First-principles data

BiLaCaO2F4 in P3m1, ion: Mn2+ by r2SCAN+U, scaled to measurement → Mn²⁺ emission energy (r2SCAN+U) 2.36 eV
CdClF in R-3m by r2SCAN+U, scaled to measurement → Mn²⁺ emission energy (r2SCAN+U) 2.12 eV